Calculated properties

DFT-PBE run on FeMnSSe in R3m, No. 160 (remark: another spin order may be lower) finished: total magnetic moment per formula unit = 4.99 μB
r2SCAN+rVV10 run on Ti₇Cl₁₆ in Pnnm, No. 58 (remark: the magnetic order is undecided) finished: total magnetic moment per formula unit = 0.00 μB
DFT-PBE run on high-temperature tetragonal La₂NiO₄ (remark: other calculations of this phase find no net moment) finished: magnetic moment = 0.76 μB per formula unit
DFT-r2SCAN run on Mn₂PtNi in Pmmm, No. 47 (remark: other calculations of this phase find no net moment) finished: total spin moment = 9.07 μB/formula unit
DFT-r2SCAN run on SiC in R3̄m, No. 166 finished: total spin moment = 0.00 μB/formula unit
r2SCAN+rVV10 run on Cu₃TaTe₃S in R3m, No. 160 finished: magnetic moment per formula unit = 0.00 μB
SCAN+rVV10 run on C₆H₁₄Cl₄CoN₂ in P2₁/c, No. 14 (remark: another spin order may be lower) finished: total magnetic moment = 3.00 μB per formula unit
HSE06+D3 run on TiV₂S₇ in P1̄, No. 2 finished: magnetic moment per formula unit = 2.0 μB
DFT-r2SCAN run on Fe6PtNi2 in P-3m1 (remark: another spin order may be lower) finished: magnetic moment per formula unit = 18.98 μB
r2SCAN+rVV10 run on CoPt₈ in I4/mmm, No. 139 finished: net moment per formula unit = 4.07 μB
DFT-r2SCAN run on Pa3Ge in Pm-3m finished: total magnetic moment per formula unit = 0.00 μ_B
DFT-r2SCAN run on Hf₁₇Ge₁₈ in Cmcm, No. 63 finished: total magnetic moment = 0.00 μB per formula unit
DFT-r2SCAN run on Zr₂Co₂Ge₂C in C2/m, No. 12 finished: net magnetic moment = 2.05 μB per formula unit
r2SCAN+rVV10 run on Cs₆Pb₅InBr₁₈ in P1̄, No. 2 finished: total magnetic moment = 0.00 μB per formula unit
DFT-r2SCAN run on KNa2NiO2 in I4/mmm (remark: other calculations of this phase find no net moment) finished: total magnetic moment = 1.00 μB/formula unit
DFT-r2SCAN run on Ru₃IrGaGe₃ in R3, No. 146 finished: total spin moment = 0.00 μB per formula unit
DFT-r2SCAN run on Nd₅Ni₂Sb in I4/mcm, No. 140 (remark: 4f moments left out) finished: total spin moment per formula unit = 0.00 μB
r2SCAN+rVV10 run on Nb₅GaSn₂ in I4/mcm, No. 140 finished: total spin moment per formula unit = 0.00 μB
DFT-r2SCAN run on NiRhGe₂ in Pmn2₁, No. 31 finished: total magnetic moment per formula unit = 0.00 μB
LAK run on EuSrHfSnO6 in F-43m (remark: another spin order may be lower) finished: magnetic moment = 7.0 μB per formula unit
DFT-HSE06 run on MoSiO₄ in C2/m, No. 12 finished: total magnetic moment = 0.00 μB per formula unit
DFT-HSE06 run on KGd₁₁BiCu₃O₂₄ in P1, No. 1 (remark: the magnetic order is undecided) finished: total magnetic moment per formula unit = 7.00 μB
DFT-r2SCAN run on LiBaScS3 in Cmcm finished: total magnetic moment = 0.00 μB per formula unit
DFT-r2SCAN run on Li₃NbO₄ in C2, No. 5 finished: net magnetic moment = 0.00 μB/formula unit